Within PBEsol+DMFT, V2Fe3Sn3 (Pmmm, #47) (on the lattice of Mn2Fe3Sn3) is found to have a largest lasting moment of a d shell in the paramagnet of 1.744 μB, a largest instantaneous moment of a d shell of 2.227 μB and a mass enhancement of the quasiparticles of 3.591.
Within PBEsol+DMFT, CoNi4Ag3 (Cmmm, #65) is found to have a largest lasting moment of a d shell in the paramagnet of 1.662 μB and a largest instantaneous moment of a d shell of 1.870 μB.
Ca substituting for Mg in Mg2In3MnS8 (R-3m) (1 in 4) was studied in PBEsol+DMFT, where its largest lasting moment of a d shell in the paramagnet equals 4.542 μB and its largest instantaneous moment of a d shell equals 4.582 μB.
Rh3CoGa2 (P2/m, #10) was studied in PBEsol+DMFT, where its largest lasting moment of a d shell in the paramagnet equals 1.929 μB and its largest instantaneous moment of a d shell equals 2.055 μB.
Within PBEsol+DMFT, MnCuZn6 (P4/mmm) is found to have a largest lasting moment of a d shell in the paramagnet of 2.661 μB and a largest instantaneous moment of a d shell of 2.953 μB.
Within PBEsol+DMFT, neutral V_Sr in BaSrFeO4 (Cmcm, #63) (28-atom cell) is found to have a largest lasting moment of a d shell in the paramagnet of 3.415 μB and a largest instantaneous moment of a d shell of 3.612 μB.
Within PBEsol+DMFT, ordered PdNiGe0.5Si0.5 (P4mm, #99) is found to have a largest lasting moment of a d shell in the paramagnet of 0.012 μB, a largest instantaneous moment of a d shell of 0.962 μB and a mass enhancement of the quasiparticles of 1.113.
Fe2Pt2NiAuCu2 (P-4m2, #115) (2 + 2 superlattice) was studied in PBEsol+DMFT, where its largest lasting moment of a d shell in the paramagnet equals 2.778 μB and its largest instantaneous moment of a d shell equals 2.913 μB.
Y3CoAl3Sn2 (P-62m) was studied in PBEsol+DMFT, where its largest lasting moment of a d shell in the paramagnet equals 0.164 μB, its largest instantaneous moment of a d shell equals 1.416 μB and its mass enhancement of the quasiparticles equals 1.110.
Within PBEsol+DMFT, Fe_Ni in wolframite-type nickel molybdate (1 in 4) (remark: not the ground state) is found to have a largest lasting moment of a d shell in the paramagnet of 3.717 μB and a largest instantaneous moment of a d shell of 3.761 μB.
NiTeSe (P3m1, #156) was studied in PBEsol+DMFT, where its largest lasting moment of a d shell in the paramagnet equals 0.068 μB, its largest instantaneous moment of a d shell equals 1.040 μB and its mass enhancement of the quasiparticles equals 1.154.
MnTe (manganese(II) telluride) (Cmc21, #36) (+2.4% biaxial strain in the (100) plane, other dimensions held) was studied in PBEsol+DMFT, where its largest lasting moment of a d shell in the paramagnet equals 4.784 μB and its largest instantaneous moment of a d shell equals 4.806 μB.